compound; symmetry; system; theory; remark; result; measured
Zn5Rh6Ge; Cmmm; -; r2SCAN meta-GGA; -; "principal EFG component Vzz at the Ge site -1.01 ×10²¹ V/m²; EFG asymmetry parameter η at the Ge site 0.68; size of the Ge NMR quadrupolar coupling CQ 4.78 MHz; frequency of the uppermost Ge NQR line 0.766 MHz"; -
SnPbSe2; P4/nmm; point defect Cl_Se (next to 1 Pb and 5 Sn), doped with 25% chlorine; HSE06 hybrid DFT; -; calculated occupied-unoccupied gap 0.000 eV; -
amorphous Ge40S34Se26; -; -; r²SCAN+rVV10; "a learned potential made the glass; this method failed its lab check; its conductivities tend to be low"; thermal conductivity at 600 K from Allen-Feldman theory 0.197 W/mK; -
Pt(100)/NdS2(100) stack; -; -; r²SCAN+rVV10; this method failed a lab check: work of separation; work per unit area to separate the interface into two free surfaces 2.38 J m-2; -
PrMg12; I4/mmm; -; r2SCAN meta-GGA; -; "C11 94.2 GPa; C12 8.4 GPa; C13 21.5 GPa; C33 74.5 GPa; C44 31.9 GPa; C66 25.8 GPa"; -
Li3ZrCl7; Cm; -; HSE06 hybrid DFT; -; calculated band-gap energy 4.61 eV; -
HgMgS2; C2/m; in the MgHgSe2 lattice; B3LYP; -; calculated band-gap energy 2.85 eV; -
Y3Ni8Cu; R3m; -; r2SCAN meta-GGA; -; "shortest Ni–Ni distance 2.43 Å; first-neighbor distance r(Ni–Cu) 2.71 Å; first-neighbor distance r(Y–Ni) 2.73 Å"; -
BaTi2(P2O7)2; C2/c; -; HSE06 hybrid DFT; -; magnitude of the largest Ti magnetic moment within atomic spheres 0.72 μB; -
Pt9Sc2Sr; R-3m; -; r2SCAN meta-GGA; -; "ε2^inter(0.5 eV) 71; ε2^inter(0.75 eV) 53; ε2^inter(1 eV) 49; ε2^inter(1.25 eV) 48; ε2^inter(1.5 eV) 39; ε2^inter(2 eV) 26"; -
Zn3Cd2Se5; R3m; neutral point defect V_Se (site 2 of 5), simulation box of 40 atoms; HSE12; -; "calculated largest spacing between adjacent energy levels near the Fermi level 2.157 eV; calculated occupied-unoccupied gap 2.157 eV"; -
Tl3NiMn2F9; P-3m1; -; HSE06 hybrid DFT; -; "calculated direct gap Eg^dir 4.55 eV; calculated band gap with SOC 4.41 eV"; -
diamond cubic Si; Fd-3m; based on the r2SCAN crystal structure; r²SCAN0; -; calculated direct gap Eg^dir 4.02 eV; smallest direct gap 3.4 eV (diamond, approximate)
PtMg2Si; P63/mmc; -; r2SCAN meta-GGA; metallic, and in good metals electrons carry most of the heat; "electron thermal conductivity ke at 300 K (WF law) 58 W/mK; bulk/shear modulus ratio 1.59; longitudinal sound velocity 5.45 km s⁻¹; transverse sound velocity 3.19 km s⁻¹; average sound velocity 3.53 km s⁻¹; θD 410 K; minimum lattice thermal conductivity 1.0 W/mK"; -
Au4Ca3Sr3; Amm2; -; r2SCAN meta-GGA; -; "orbital-resolved DOS at EF for Sr 4d (eV⁻¹ per Sr atom) 0.69; orbital-resolved DOS at EF for Ca 3d (eV⁻¹ per Ca atom) 0.63; orbital-resolved DOS at EF for Au 5d (eV⁻¹ per Au atom) 0.045"; -
CoY2Ge; Amm2; -; r²SCAN with spin–orbit coupling; -; magnetization due to electron spin 0.12 T; -